{"compound": "MgHfNi2Bi2", "space_group": "I-42d, tetragonal", "system": "negative charge carriers (e⁻)", "method": "r2SCAN+SOC", "remark": "The undoped crystal's own electrons and holes change the coefficient by 10 μV/K or more up to 10¹⁸ per cm³ at 300 K, up to 10²⁰ at 600 K and up to 10²⁰ at 900 K, and the second set's often at heavier doping and lower temperature too. Those values, of which some even have their sign reversed, hang on the gap, and on giving electrons and holes the same relaxation time. HSE06 gives these bands a gap of 0.26 eV", "max. power factor/τ (T = 300 K) [×10¹⁰ W/(m K² s)]": 23, "max. power factor/τ (T = 600 K) [×10¹⁰ W/(m K² s)]": 55, "max. power factor/τ (T = 900 K) [×10¹⁰ W/(m K² s)]": 79}
{"compound": "Na3TlO2", "space_group": "Pnma, orthorhombic", "system": "negative charge carriers (e⁻)", "method": "r2SCAN+SOC", "max. power factor/τ (T = 300 K) [×10¹⁰ W/(m K² s)]": 7.9, "max. power factor/τ (T = 600 K) [×10¹⁰ W/(m K² s)]": 17, "max. power factor/τ (T = 900 K) [×10¹⁰ W/(m K² s)]": 25}
{"compound": "CuGa2AsTe2", "space_group": "I-4m2, tetragonal", "system": "negative charge carriers (e⁻)", "method": "HSE06+SOC", "(PF/τ)_max (300 K, abs(S) ≥ 100 μV/K) [×10¹⁰ W/(m K² s)]": 10}
{"compound": "N2O4", "space_group": "P-1, triclinic", "system": "negative charge carriers (e⁻)", "method": "HSE06+SOC", "max. power factor/τ (T = 300 K) [×10¹⁰ W/(m K² s)]": 12, "max. power factor/τ (T = 600 K) [×10¹⁰ W/(m K² s)]": 24, "max. power factor/τ (T = 900 K) [×10¹⁰ W/(m K² s)]": 30}
{"compound": "AcOCl", "space_group": "P4/nmm, tetragonal", "system": "hole carriers", "method": "r2SCAN+SOC", "max. power factor/τ (T = 300 K) [×10¹⁰ W/(m K² s)]": 39, "max. power factor/τ (T = 600 K) [×10¹⁰ W/(m K² s)]": 46, "max. power factor/τ (T = 900 K) [×10¹⁰ W/(m K² s)]": 47}
{"compound": "UB2O6", "space_group": "C2/c, monoclinic", "system": "negative charge carriers (e⁻)", "method": "r2SCAN+SOC", "remark": "The electrons are so heavy that they may hop rather than move in bands, which the calculation assumes", "max. power factor/τ (T = 300 K) [×10¹⁰ W/(m K² s)]": 1.4, "max. power factor/τ (T = 600 K) [×10¹⁰ W/(m K² s)]": 1.5, "max. power factor/τ (T = 900 K) [×10¹⁰ W/(m K² s)]": 1.4}
{"compound": "Ca2Ta2O7", "space_group": "C2/m", "system": "holes", "method": "r2SCAN+SOC", "max. power factor/τ (T = 300 K) [×10¹⁰ W/(m K² s)]": 13, "max. power factor/τ (T = 600 K) [×10¹⁰ W/(m K² s)]": 21, "max. power factor/τ (T = 900 K) [×10¹⁰ W/(m K² s)]": 23}
{"compound": "C9H7NaO7", "space_group": "P-1, triclinic", "system": "hole carriers", "method": "r2SCAN+SOC", "max. power factor/τ (T = 300 K) [×10¹⁰ W/(m K² s)]": 9.2, "max. power factor/τ (T = 600 K) [×10¹⁰ W/(m K² s)]": 9.4, "max. power factor/τ (T = 900 K) [×10¹⁰ W/(m K² s)]": 8.0}
{"compound": "CaZnOS", "space_group": "P6_3mc, hexagonal", "system": "negative charge carriers (e⁻)", "method": "HSE06+SOC", "max. power factor/τ (T = 300 K) [×10¹⁰ W/(m K² s)]": 2.2, "max. power factor/τ (T = 600 K) [×10¹⁰ W/(m K² s)]": 6.0, "max. power factor/τ (T = 900 K) [×10¹⁰ W/(m K² s)]": 11}
{"compound": "Ag2HgSI2", "space_group": "Cmc2_1, orthorhombic", "system": "negative charge carriers (e⁻)", "method": "HSE06+SOC", "max. power factor/τ (T = 300 K) [×10¹⁰ W/(m K² s)]": 2.1, "max. power factor/τ (T = 600 K) [×10¹⁰ W/(m K² s)]": 5.8, "max. power factor/τ (T = 900 K) [×10¹⁰ W/(m K² s)]": 10}
{"compound": "MgZn2Se3", "space_group": "Cc", "system": "electrons", "method": "HSE06+SOC", "max. power factor/τ (T = 300 K) [×10¹⁰ W/(m K² s)]": 1.6, "max. power factor/τ (T = 600 K) [×10¹⁰ W/(m K² s)]": 4.5, "max. power factor/τ (T = 900 K) [×10¹⁰ W/(m K² s)]": 8.0}
{"compound": "Ag2HgGeTe2S2", "space_group": "Fmm2, orthorhombic", "system": "hole carriers", "method": "HSE06+SOC", "max. power factor/τ (T = 300 K) [×10¹⁰ W/(m K² s)]": 16, "max. power factor/τ (T = 600 K) [×10¹⁰ W/(m K² s)]": 38, "max. power factor/τ (T = 900 K) [×10¹⁰ W/(m K² s)]": 54}
{"compound": "α-PbF2", "space_group": "Pnma, orthorhombic", "system": "hole carriers", "method": "r2SCAN+SOC", "max. power factor/τ (T = 300 K) [×10¹⁰ W/(m K² s)]": 12, "max. power factor/τ (T = 600 K) [×10¹⁰ W/(m K² s)]": 31, "max. power factor/τ (T = 900 K) [×10¹⁰ W/(m K² s)]": 41}
{"compound": "wurtzite BeTe", "system": "hole carriers", "method": "r2SCAN+SOC", "(PF/τ)_max (300 K, abs(S) ≥ 100 μV/K) [×10¹⁰ W/(m K² s)]": 3.1}
{"compound": "BaV2O6", "space_group": "C2/m, monoclinic", "system": "negative charge carriers (e⁻)", "method": "HSE06+SOC", "remark": "The electrons are so heavy that they may hop rather than move in bands, which the calculation assumes", "max. power factor/τ (T = 300 K) [×10¹⁰ W/(m K² s)]": 18, "max. power factor/τ (T = 600 K) [×10¹⁰ W/(m K² s)]": 22, "max. power factor/τ (T = 900 K) [×10¹⁰ W/(m K² s)]": 21}
{"compound": "PtS4F", "space_group": "P-1, triclinic", "system": "negative charge carriers (e⁻)", "method": "r2SCAN+SOC", "max. power factor/τ (T = 300 K) [×10¹⁰ W/(m K² s)]": 11, "max. power factor/τ (T = 600 K) [×10¹⁰ W/(m K² s)]": 21, "max. power factor/τ (T = 900 K) [×10¹⁰ W/(m K² s)]": 26}
{"compound": "Be2SnGeP4", "space_group": "I-4, tetragonal", "system": "hole carriers", "method": "r2SCAN+SOC", "max. power factor/τ (T = 300 K) [×10¹⁰ W/(m K² s)]": 12, "max. power factor/τ (T = 600 K) [×10¹⁰ W/(m K² s)]": 38, "max. power factor/τ (T = 900 K) [×10¹⁰ W/(m K² s)]": 72}
{"compound": "Cu2Al2SeS3", "space_group": "C2", "system": "holes", "method": "r2SCAN+SOC", "(PF/τ)_max (300 K, abs(S) ≥ 100 μV/K) [×10¹⁰ W/(m K² s)]": 8.7}
{"compound": "Hg2BeTe3", "space_group": "Cmc2_1, orthorhombic", "system": "hole carriers", "method": "HSE06+SOC", "max. power factor/τ (T = 300 K) [×10¹⁰ W/(m K² s)]": 3.7, "max. power factor/τ (T = 600 K) [×10¹⁰ W/(m K² s)]": 12, "max. power factor/τ (T = 900 K) [×10¹⁰ W/(m K² s)]": 22}
{"compound": "Bi3O4F", "space_group": "P2/c, monoclinic", "system": "negative charge carriers (e⁻)", "method": "HSE06+SOC", "max. power factor/τ (T = 300 K) [×10¹⁰ W/(m K² s)]": 5.7, "max. power factor/τ (T = 600 K) [×10¹⁰ W/(m K² s)]": 14, "max. power factor/τ (T = 900 K) [×10¹⁰ W/(m K² s)]": 22}
{"compound": "GaNbF6", "space_group": "R-3, rhombohedral", "system": "hole carriers", "method": "HSE06+SOC", "max. power factor/τ (T = 300 K) [×10¹⁰ W/(m K² s)]": 17, "max. power factor/τ (T = 600 K) [×10¹⁰ W/(m K² s)]": 30, "max. power factor/τ (T = 900 K) [×10¹⁰ W/(m K² s)]": 31}
{"compound": "NaBaBi", "space_group": "P-62m, hexagonal", "system": "hole carriers", "method": "HSE06+SOC", "max. power factor/τ (T = 300 K) [×10¹⁰ W/(m K² s)]": 3.5, "max. power factor/τ (T = 600 K) [×10¹⁰ W/(m K² s)]": 10, "max. power factor/τ (T = 900 K) [×10¹⁰ W/(m K² s)]": 17}
{"compound": "Y3NbO7", "space_group": "P-1", "system": "electrons", "method": "HSE06+SOC", "max. power factor/τ (T = 300 K) [×10¹⁰ W/(m K² s)]": 9.9, "max. power factor/τ (T = 600 K) [×10¹⁰ W/(m K² s)]": 21, "max. power factor/τ (T = 900 K) [×10¹⁰ W/(m K² s)]": 32}
{"compound": "cubic spinel CdIn2O4", "system": "negative charge carriers (e⁻)", "method": "r2SCAN+SOC", "max. power factor/τ (T = 300 K) [×10¹⁰ W/(m K² s)]": 1.8, "max. power factor/τ (T = 600 K) [×10¹⁰ W/(m K² s)]": 5.0, "max. power factor/τ (T = 900 K) [×10¹⁰ W/(m K² s)]": 9.1}
{"compound": "YBiTeO6", "space_group": "P-31c, trigonal", "system": "hole carriers", "method": "HSE06+SOC", "(PF/τ)_max (300 K, abs(S) ≥ 100 μV/K) [×10¹⁰ W/(m K² s)]": 2.9}
{"compound": "elpasolite K2LiAlF6", "system": "hole carriers", "method": "r2SCAN+SOC", "max. power factor/τ (T = 300 K) [×10¹⁰ W/(m K² s)]": 32, "max. power factor/τ (T = 600 K) [×10¹⁰ W/(m K² s)]": 40, "max. power factor/τ (T = 900 K) [×10¹⁰ W/(m K² s)]": 40}
{"compound": "Zn8TeSe7", "space_group": "F-43m, cubic", "system": "hole carriers", "method": "r2SCAN+SOC", "max. power factor/τ (T = 300 K) [×10¹⁰ W/(m K² s)]": 6.2, "max. power factor/τ (T = 600 K) [×10¹⁰ W/(m K² s)]": 19, "max. power factor/τ (T = 900 K) [×10¹⁰ W/(m K² s)]": 32}
{"compound": "Pb6S5", "space_group": "C2/m, monoclinic", "system": "negative charge carriers (e⁻)", "method": "HSE06+SOC", "max. power factor/τ (T = 300 K) [×10¹⁰ W/(m K² s)]": 16, "max. power factor/τ (T = 600 K) [×10¹⁰ W/(m K² s)]": 32, "max. power factor/τ (T = 900 K) [×10¹⁰ W/(m K² s)]": 30}
{"compound": "CaSc2TiO6", "space_group": "R3, rhombohedral", "system": "hole carriers", "method": "HSE06+SOC", "max. power factor/τ (T = 300 K) [×10¹⁰ W/(m K² s)]": 22, "max. power factor/τ (T = 600 K) [×10¹⁰ W/(m K² s)]": 31, "max. power factor/τ (T = 900 K) [×10¹⁰ W/(m K² s)]": 32}
{"compound": "WMoO6", "space_group": "R3m, rhombohedral", "system": "hole carriers", "method": "HSE06+SOC", "max. power factor/τ (T = 300 K) [×10¹⁰ W/(m K² s)]": 42, "max. power factor/τ (T = 600 K) [×10¹⁰ W/(m K² s)]": 78, "max. power factor/τ (T = 900 K) [×10¹⁰ W/(m K² s)]": 100}
{"compound": "As2Te2S", "space_group": "R-3m, rhombohedral", "system": "negative charge carriers (e⁻)", "method": "HSE06+SOC", "max. power factor/τ (T = 300 K) [×10¹⁰ W/(m K² s)]": 17}
{"compound": "Mg2Ga2Se2S3", "space_group": "P-3m1", "system": "electrons", "method": "r2SCAN+SOC", "(PF/τ)_max (300 K, abs(S) ≥ 100 μV/K) [×10¹⁰ W/(m K² s)]": 2.1, "(PF/τ)_max (600 K, abs(S) ≥ 100 μV/K) [×10¹⁰ W/(m K² s)]": 22}